Task: estimate the MACE-MPA-0+D3(BJ) (machine-learned potential) result for Ga₂SnSi₃O₁₁ (P1, triclinic).
Answer: lowest Γ-point phonon frequency excluding acoustic modes (imaginary reported as negative) 61.86 1/cm

Task: estimate the HSE06 result for BaSrCdAs2 (Cmc21) (-3% biaxial strain in the (001) plane).
Answer: lowest Γ-point phonon frequency excluding acoustic modes (imaginary reported as negative) 62.61 1/cm

Q: What does PET-MAD-S 1.6+D3(BJ) (machine-learned potential) give for RbKO₂ (C2/c, monoclinic) (ε = +2.25% along [001], all other strain components zero)?
A: The lowest Γ-point phonon frequency excluding acoustic modes (imaginary reported as negative) is 62.84 1/cm.

Q: What does AM05 give for CrSn₄ (Im3̄m, cubic) (at the lattice parameters of CrAl₄)?
A: The lowest Γ-point phonon frequency excluding acoustic modes (imaginary reported as negative) is -80.72 1/cm.

Task: estimate the HSE06 result for Mg₂Ti₄CN (P3̄m1, trigonal).
Answer: lowest Γ-point phonon frequency excluding acoustic modes (imaginary reported as negative) 60.72 1/cm

Q: What does SevenNet-l3i5 (machine-learned potential) give for Hf₂TaRu (P4/mmm, tetragonal)?
A: The lowest Γ-point phonon frequency excluding acoustic modes (imaginary reported as negative) is 75.13 1/cm.

Q: What does r2SCAN+D3(BJ) give for In₂TeSe (Cm, monoclinic) ([010] axis strained uniaxially by +1%)?
A: The lowest Γ-point phonon frequency excluding acoustic modes (imaginary reported as negative) is 58.51 1/cm.

Task: estimate the PBEsol result for Li₃PS₄ (I4̄2m, tetragonal).
Answer: lowest Γ-point phonon frequency excluding acoustic modes (imaginary reported as negative) 90.68 1/cm, ε∞ (isotropic average) 4.335, directionally averaged long-wavelength refractive index 2.082 and Δn (ne − no) 0.055

Q: What does PBEsol give for Sr₂Ni₂Ru₂Si₃Ge (C2, monoclinic) (+1.5% (001) biaxial strain)?
A: The lowest Γ-point phonon frequency excluding acoustic modes (imaginary reported as negative) is 107.3 1/cm.

Q: What does r²SCAN give for HfTi₃Si₂C₆ (P3m1, trigonal) (+1.5% (0001) biaxial strain)?
A: The lowest Γ-point phonon frequency excluding acoustic modes (imaginary reported as negative) is 49.13 1/cm.

Q: What does HSE06 give for NbCo4Al (F-43m) (-0.75% uniaxial strain along [001])?
A: The lowest Γ-point phonon frequency excluding acoustic modes (imaginary reported as negative) is -40.92 1/cm.

Q: What does HSE06 give for LuZr4 (I4/m)?
A: The lowest Γ-point phonon frequency excluding acoustic modes (imaginary reported as negative) is 81.06 1/cm.

Q: What does PBEsol give for ZnTiF₆ (Fm3̄m, cubic)?
A: The lowest Γ-point phonon frequency excluding acoustic modes (imaginary reported as negative) is -32.18 1/cm, the ε∞ (isotropic average) is 2.495, the directionally averaged long-wavelength refractive index is 1.580 and the Δn (ne − no) is 0.000.

Q: What does HSE06 give for CsNa₂Bi (Pmmn, orthorhombic) (1.5 GPa) (remark: doubtful: the result may have an error that comes from the set-up or the analysis)?
A: The lowest Γ-point phonon frequency excluding acoustic modes (imaginary reported as negative) is 62.68 1/cm.

Q: What does r²SCAN give for CrFe2Pd2 (I4/mmm) (at 1.5 GPa) (remark: doubtful)?
A: The lowest Γ-point phonon frequency excluding acoustic modes (imaginary reported as negative) is 95.77 1/cm.

Task: estimate the rVV10 result for HfSnS₄ (P3m1, trigonal) ([11̄00] axis strained uniaxially by +1.5%).
Answer: lowest Γ-point phonon frequency excluding acoustic modes (imaginary reported as negative) 21.42 1/cm

Task: estimate the SevenNet-0 (machine-learned potential) result for TiMoC₂ (R3m, rhombohedral).
Answer: lowest Γ-point phonon frequency excluding acoustic modes (imaginary reported as negative) 132.5 1/cm

Q: What does HSE06+D3(BJ) give for AlInSi₂S₆ (Cm, monoclinic) ([100] axis strained uniaxially by +1.2%)?
A: The lowest Γ-point phonon frequency excluding acoustic modes (imaginary reported as negative) is 66.47 1/cm.

Q: What does LDA give for LiAuH2 (R-3m) (-2% uniaxial strain along [11-20])?
A: The lowest Γ-point phonon frequency excluding acoustic modes (imaginary reported as negative) is 240.4 1/cm.

Q: What does r²SCAN give for KLiCu2Br4 (I222) (+1% uniaxial strain along [010])?
A: The lowest Γ-point phonon frequency excluding acoustic modes (imaginary reported as negative) is 34.80 1/cm.

Q: What does PET-OMat-S (machine-learned potential) give for ZrTiSi (P6̄2m, hexagonal)?
A: The lowest Γ-point phonon frequency excluding acoustic modes (imaginary reported as negative) is 149.6 1/cm.

Task: estimate the MACE-MPA-0 (machine-learned potential) result for double perovskite Pb₂FeMoO₆.
Answer: lowest Γ-point phonon frequency excluding acoustic modes (imaginary reported as negative) -142.5 1/cm

Task: estimate the rev-vdW-DF2 result for CaCo₂Ge₂ (I4/mmm, tetragonal).
Answer: lowest Γ-point phonon frequency excluding acoustic modes (imaginary reported as negative) 173.1 1/cm

Task: estimate the HSE06 result for Ba₂PbF₆ (Immm, orthorhombic) (-0.8% (010) biaxial strain).
Answer: lowest Γ-point phonon frequency excluding acoustic modes (imaginary reported as negative) 19.29 1/cm